tetragonal Cs2NbI4Cl2 in I4/mmm, #139
functional: r2SCAN+rVV10
cell volume V (Z = 2): 702.2 Å³